DFT results

## Ba₃PS (space group P2₁/m)
r2SCAN+rVV10 results
shear modulus: 11.7 GPa
Young's modulus: 30.0 GPa
Poisson ratio: 0.28
density: 3.90 g/cm³
hydrostatic bulk modulus: 22.4 GPa
universal anisotropy index: 0.61

## Nb3Ir4Zn (space group P4/mmm), (110) surface, 10.1 Å film
PET-OMat-S (machine-learned potential) results
surface energy: 2.36 J/m2

## Pd₂TaSe₄ (space group C2/m)
r2SCAN+rVV10 results
density: 7.64 g/cm³
energy above competing phases: 81 meV/atom
cohesive energy: 4.58 eV/atom
states at Fermi level: 0.07 per eV per atom

## InCo₂Ti₂ (space group Immm)
r2SCAN meta-GGA results
mean field temperature: 629 K
Curie Weiss temperature: 445 K

## Co₂BaAsP (space group I4mm)
r2SCAN meta-GGA results
resistivity times mean free path along worst axis: 43.0 ×10⁻¹⁶ Ω m²
spin polarisation of current: 40 %

## SrGaN (space group P4/nmm)
DFT (PBEsol) results
density of states within about 0.2 eV of the Fermi level: 0.172 states/eV per atom

## chalcopyrite ZnGeSb₂
r2SCAN meta-GGA results
density: 5.57 g/cm³
energy above competing phases: 17 meV/atom
cohesive energy: 2.67 eV/atom

## NpSc₂K₃Te₆ (space group C2/m), 237Np Mössbauer parameters
r2SCAN+rVV10 results
isomer shift against NpAl2 (Np): 23 mm/s

## CrB₂F₈ (space group C2/m)
r2SCAN+U+rVV10 results
energy above hull: 38 meV/atom
density: 3.00 g/cm³

## cubic Li₂S (110)/cubic CdTe (110) interface
r2SCAN+rVV10 with HSE06 band edges results
valence offset (film less substrate): -1.19 eV
conduction offset (film less substrate): 1.84 eV

## green phase Lu211
r2SCAN shifted to the HSE06 gap results
refractive index at long wavelengths: 2.04
electronic permittivity: 4.14
refractive index at 589 nm: 2.09
birefringence at long wavelengths: 0.085
birefringence at 589 nm: 0.114
Abbe number: 26

## Y₃H₃I₂ClBr₃ (space group Cm)
HSE06+D3(BJ) results
formation energy: -1.85 eV/atom